[DFT (PBEsol)] SrCaTi2N4 [#99]: conventional cell volume (8 atoms) = 109.9 Å³, volume per atom = 13.74 Å³
[r2SCAN meta-GGA] PrAu2Al2 [#129]: conventional cell volume = 203.8 Å³, number of formula units Z = 2, volume per atom = 20.38 Å³
[rMS-RPBEl] CoAl3 [#194]: conventional cell volume (8 atoms) = 112.3 Å³
[DFT (PBE)] W3SeO12 [#47]: conventional cell volume (16 atoms) = 215.0 Å³
[rSCAN] clausthalite (lead selenide): conventional cell volume = 235.4 Å³, number of atoms in the cell = 8, volume per atom = 29.43 Å³
[DFT (PBE)] Rb3I2Cl3 [#63]: conventional cell volume (Z = 4) = 1697 Å³
[DFT (PBEsol)] RhAsP [P21/c]: conventional cell volume (12 atoms) = 192.6 Å³
[MACE-MPA-0 (machine-learned potential)] BaOsCoO6 [P312]: conventional cell volume = 132.7 Å³, number of formula units Z = 1
[r2SCAN meta-GGA] CaPdAs [#187]: conventional cell volume (3 atoms) = 63.98 Å³
[r2SCAN meta-GGA] TlPbLaSi3O9 [P-1]: conventional cell volume (30 atoms) = 451.8 Å³
[SevenNet-l3i5 (machine-learned potential)] YScZr [#156]: conventional cell volume = 78.94 Å³, number of atoms in the cell = 3, volume per atom = 26.31 Å³
[r²SCAN+rVV10] YSc5N6 [C2/m]: conventional cell volume = 284.7 Å³, number of formula units Z = 2
[DFT-LDA] cubic thallic oxide: conventional cell volume = 1154 Å³, number of atoms in the cell = 80
[r2SCAN meta-GGA] MgPb2Sn3Te6 [C2/m]: conventional cell volume = 778.8 Å³, number of formula units Z = 2
[MACE-MPA-0 (machine-learned potential)] MnCo2PdNi4 [#47]: conventional cell volume (8 atoms) = 94.34 Å³
[r2SCAN meta-GGA] CsMo3S3 [#176]: conventional cell volume = 339.6 Å³, number of formula units Z = 2
[DFT (PBEsol)] Ba2LaRhO6 [#12]: conventional cell volume (20 atoms) = 304.3 Å³, volume per atom = 15.21 Å³
[r2SCAN meta-GGA] ytterbium telluride [#225]: conventional cell volume = 247.1 Å³, number of formula units Z = 4
[DFT (PBEsol)] NiRuF6 [#149]: conventional cell volume (8 atoms) = 91.35 Å³
[r²SCAN+rVV10] CsCeAuSe3 [Cmcm]: conventional cell volume = 716.4 Å³, number of formula units Z = 4
[PET-OMat (a learned potential that was trained on PBE), at its own relaxed structure and not DFT's] B2 TiNi [Pm-3m]: conventional cell volume (2 atoms) = 27.12 Å³
[HSE06 hybrid DFT] YSc2 [#166]: conventional cell volume (hexagonal axes) = 251.1 Å³, number of formula units Z = 3
[r2SCAN meta-GGA] Pt4Zn3Ga [#69]: conventional cell volume = 456.7 Å³, number of atoms in the cell = 32
[DFT (PBEsol)] HfSi2GeO8 [#35]: conventional cell volume = 224.9 Å³, number of formula units Z = 2